tetragonal PrNi2Bi2 (P4/nmm) by r2SCAN meta-GGA → states at the Fermi level per eV per atom of its element (Pr 5d) 0.48, states at the Fermi level per eV per atom of its element (Ni 3d) 0.48, states at the Fermi level per eV per atom of its element (Bi 6s) 0.027, states at the Fermi level per eV per atom of its element (Bi 6p) 0.26
tetragonal CaCuN (P42/mmc), for T = 300 K by r2SCAN meta-GGA → lattice thermal conductivity 12 W/(m K), isotopically pure lattice thermal conductivity 12 W/(m K), lattice thermal conductivity in 100 nm grains 9.2 W/(m K), lattice thermal diffusivity 5.0 mm²/s, isochoric heat capacity 2.32 MJ/(m³ K), heat capacity weighted anharmonic linewidth percent of frequency 1.3